First-principles data

MnAuP [P-62m] was studied in PBEsol, where its conventional cell volume equals 136.2 Å³, its number of formula units Z equals 3 and its volume per atom equals 15.14 Å³.

Within PBEsol, V8Ta [I4/mmm] is found to have a unit cell volume of 243.3 Å³ and a number of atoms in the cell of 18.

Within r2SCAN, Ni₉Sc₂Ba [R-3m] is found to have a cell volume (hexagonal axes) of 501.1 Å³ and a number of formula units Z of 3.

Within MACE-MPA-0 (machine-learned potential), SnAgPd₂ [Fm-3m] is found to have a volume of the conventional unit cell of 276.2 Å³, a number of formula units Z of 4 and a volume per atom of 17.26 Å³.

Within r2SCANh, PbTl₄Te₃ [I4/mcm] is found to have a volume of the unit cell (Z = 4) of 1068 Å³.

Within r2SCAN, Sn₄MnNb [P6₂22] is found to have a unit cell volume (Z = 3) of 395.8 Å³.

PtBa₄ [P2/m] was studied in rev-vdW-DF2, where its unit cell volume equals 267.4 Å³, its number of atoms in the cell equals 5 and its volume per atom equals 53.48 Å³.

V₂ZrC₂ [R-3m] was studied in MACE-MPA-0 (machine-learned potential), where its unit cell volume (hexagonal axes, 15 atoms) equals 177.6 Å³.